First-principles data

According to r²SCAN, Cu2CdGeTe2S2 in C2 has a mean on-site interatomic force constant (IFC) for Cu of 59 N/m, a mean on-site interatomic force constant (IFC) for Cd of 79 N/m, a mean on-site interatomic force constant (IFC) for Ge of 179 N/m, a mean on-site interatomic force constant (IFC) for Te of 122 N/m and a mean on-site interatomic force constant (IFC) for S of 134 N/m. According to r²SCAN, YbCr2Al20 in Fd-3m has a R at λ = 450 nm of 65 %, a R at λ = 550 nm of 70 %, a R at λ = 633 nm of 70 % and a R at λ = 650 nm of 70 %. At the r²SCAN+rVV10 level, Y5CuTe4 in I4/m shows a Bader volume averaged over Y sites of 17.3 Å3, a Bader volume averaged over Cu sites of 33.9 Å3 and a Bader volume averaged over Te sites of 40.0 Å3. According to r²SCAN+U, CoFeP4O12 in C2/c has a me* (DOS) of 21 m_e, an effective DOS Nc (T = 300 K) of 2.5e+21 cm^-3, an energy of the next same-spin conduction band above the lowest conduction band of 0.00 eV, a DOS effective mass m*_DOS (holes) of 24 m_e, an effective density of states at the valence band edge at room temperature of 2.9e+21 cm^-3 and a VB1–VB2 splitting in the spin channel of the VBM of 0.00 eV. At the r²SCAN+rVV10 level, the interface between Ca(111) and FeB-type HfSi(210) (remark: this method failed its lab check) shows an ideal work of separation of 1.77 J m-2, a work of adhesion Wad (at most 2γ_metal) of 1.12 J m-2 and an equilibrium wetting angle θeq of 0 deg. According to r²SCAN+U, Ba3Mn2O6 in I4/mmm has a lattice vibrational free energy at 50 K of 46 meV per atom, a lattice vibrational free energy at 100 K of 43 meV per atom, a lattice vibrational free energy at 200 K of 31 meV per atom, a lattice vibrational free energy at 298 K of 8 meV per atom, a lattice vibrational free energy at 600 K of -100 meV per atom and a lattice vibrational free energy at 1000 K of -302 meV per atom. According to r²SCAN, MgBeSe2 in Cm (remark: signs depend on the cell's orientation) has an ionic contribution to the Pockels coefficient r42 of -0.98 pm/V, an ionic contribution to the Pockels coefficient r23 of -0.84 pm/V, an ionic contribution to the Pockels coefficient r11 of 0.86 pm/V, an ionic contribution to the Pockels coefficient r62 of -0.47 pm/V, an ionic contribution to the Pockels coefficient r33 of 0.11 pm/V and an ionic contribution to the Pockels coefficient r13 of 0.23 pm/V. According to r²SCAN, Ca2RhPdSn4 in Amm2 has an ε2 at 0.5 eV excluding the intraband (Drude) term of 39, an ε2 at 0.75 eV excluding the intraband (Drude) term of 29, an ε2 at 1 eV excluding the intraband (Drude) term of 22, an ε2 at 1.25 eV excluding the intraband (Drude) term of 19, an ε2 at 1.5 eV excluding the intraband (Drude) term of 16 and an ε2 at 2 eV excluding the intraband (Drude) term of 15. According to r²SCAN, Ni2AuIn in P4/mmm has a free-carrier plasma energy averaged over all directions of 3.589 eV, an in-plane Drude plasma frequency of 3.199 eV, an unscreened plasma frequency along c of 4.264 eV, a (ρλ)_avg over directions of 21.81 10⁻¹⁶ Ω m², a product of resistivity and electron mean free path in the ab plane of 25.68 10⁻¹⁶ Ω m² and a c-axis resistivity scaling figure of merit (ρ0λ) of 16.77 10⁻¹⁶ Ω m². At the r²SCAN+rVV10 level, the BaPd(111)/Ir4Si5(001) interface shows an ideal work of separation of 2.24 J m-2, a closest atomic contact across the interface of 2.32 Å and a contact potential of -1.76 eV. At the r²SCAN level, RbSbTe2 in R-3m shows an electron effective mass m* of 0.16 m_e. According to r²SCAN, Mg2Pd5Ag in I4/mmm has an electric field gradient Vzz at Mg of 0.46 ×10²¹ V/m², an EFG asymmetry parameter η at the Mg site of 0.36, an unsigned quadrupole coupling constant (QCC) of Mg of 2.19 MHz, a max. NQR freq. (Mg) of 0.641 MHz, an electric field gradient Vzz at Ag of -6.04 ×10²¹ V/m² and an EFG asymmetry parameter η at the Ag site of 0.00.